DFT results

AFQMC on cohesion (with the RPA's size correction) gives MgHgTe2 in P-4m2, tetragonal an atomisation energy per atom calculated with AFQMC of 2.37 eV atom⁻¹ and a correlation share of E_coh of 45 %.
AFQMC on cohesion (with the RPA's size correction) predicts that MgCdTe2 in P-4m2, tetragonal has an atomisation energy per atom calculated with AFQMC of 2.679 eV atom⁻¹ and a correlation share of E_coh of 36 %.